{"formula": "ScIrPdZn", "sg": "F4̄3m", "xc": "r2SCAN", "mean Sc Bader volume [Å³]": 9.4, "mean Ir Bader volume [Å³]": 22.0, "mean Pd Bader volume [Å³]": 18.0, "mean Zn Bader volume [Å³]": 11.8}
{"formula": "Mg₅Ni₃", "sg": "C2/c", "xc": "r2SCAN", "mean Mg Bader volume [Å³]": 6.7, "mean Ni Bader volume [Å³]": 31.6}